Calculated properties

Task: estimate the r²SCAN+rVV10 result for magnesium platinum antimonide (Mg$_{5}$Pt$_{5}$Sb) in #156.
Answer: net magnetic moment μ 0.00 μB per atom

Q: What does r²SCAN+rVV10 give for Ge$_{3}$Te$_{2}$Se in #164?
A: The net magnetic moment μ is 0.00 μB per atom.

Q: What does DFT (r2SCAN) give for tantalum vanadium gallium carbide (Ta$_{3}$VGa$_{2}$C$_{2}$) in #156?
A: The net magnetic moment μ is 0.00 μB per atom.

Q: What does DFT (r2SCAN) give for PuTc$_{2}$Ge$_{2}$C in #123?
A: The net magnetic moment μ is 0.91 μB per atom.

Task: estimate the r²SCAN+U+rVV10 result for Mn$_{3}$IBr$_{7}$ in #8.
Answer: net magnetic moment μ 1.18 μB per atom

Q: What does r²SCAN+rVV10 give for ThMo$_{6}$Te$_{3}$Se$_{5}$ in #146?
A: The net magnetic moment μ is 0.00 μB per atom.

Task: estimate the DFT (r2SCAN) result for the Mn-Fe-Pd-Ni compound MnFe$_{3}$Pd$_{3}$Ni in #25.
Answer: net magnetic moment μ 1.83 μB per atom

Q: What does r²SCAN+rVV10 give for C11H16Cl2CuN4 in P-1?
A: The net magnetic moment μ is 0.00 μB per atom.

Task: estimate the DFT (r2SCAN) result for GeSi$_{2}$H in #2.
Answer: net magnetic moment μ 0.00 μB per atom

Q: What does DFT (r2SCAN) give for strontium scandium antimonide (Sr$_{3}$Sc$_{3}$Sb$_{4}$) in #11 (remark: the magnetic order is undecided)?
A: The net magnetic moment μ is 0.10 μB per atom.

Q: What does DFT (r2SCAN) give for the Ti-Pt-Ag compound Ti$_{2}$Pt$_{3}$Ag in #28?
A: The net magnetic moment μ is 0.00 μB per atom.

Task: estimate the DFT (r2SCAN) result for sodium palladium rhodium oxide (Na$_{4}$Pd$_{3}$RhO$_{8}$) in #12.
Answer: net magnetic moment μ 0.06 μB per atom

Q: What does r²SCAN+rVV10 give for Ir2S3 in Pbcn?
A: The net magnetic moment μ is 0.00 μB per atom.

Task: estimate the DFT (r2SCAN) result for the Rh-Fe-Al compound Rh$_{2}$FeAl in #225.
Answer: net magnetic moment μ 1.13 μB per atom

Task: estimate the DFT-PBEsol result for the Fe-Pt-Mn compound Fe$_{5}$Pt$_{4}$Mn in #123.
Answer: net magnetic moment μ 1.84 μB per atom

Task: estimate the DFT (r2SCAN) result for strontium tungsten phosphide (Sr$_{3}$WP$_{4}$) in #114.
Answer: net magnetic moment μ 0.00 μB per atom

Q: What does DFT (r2SCAN) give for the Fe-Co-Pt-Ni compound FeCoPt$_{2}$Ni$_{2}$ in #187 (1/1 SL)?
A: The net magnetic moment μ is 1.24 μB per atom.

Q: What does hybrid DFT (HSE06) give for lead bismuth oxide (PbBi$_{12}$O$_{20}$) in #197?
A: The net magnetic moment μ is 0.00 μB per atom.

Task: estimate the DFT (r2SCAN) result for the Pr-Ga compound Pr$_{9}$Ga$_{4}$ in #87 (remark: 4f moments left out).
Answer: net magnetic moment μ 0.00 μB per atom

Q: What does SCAN+rVV10 give for Mn2Rh4NiPd in Cmmm?
A: The net magnetic moment μ is 0.90 μB per atom.

Q: What does DFT (r2SCAN) give for holmium vanadium oxide (Ho$_{2}$V$_{2}$O$_{7}$) in #227 (remark: 4f moments left out)?
A: The net magnetic moment μ is 0.18 μB per atom.

Q: What does DFT-PBEsol give for the Ru-Co-Ni compound Ru$_{2}$Co$_{2}$Ni in #107 (remark: doubtful)?
A: The net magnetic moment μ is 0.30 μB per atom.

Q: What does DFT (r2SCAN) give for the V-Co-Ir compound V$_{4}$CoIr$_{3}$ in #139?
A: The net magnetic moment μ is 0.00 μB per atom.

Task: estimate the DFT (r2SCAN) result for thallium cobalt fluoride (Tl$_{2}$CoF$_{4}$) in #139.
Answer: net magnetic moment μ 0.00 μB per atom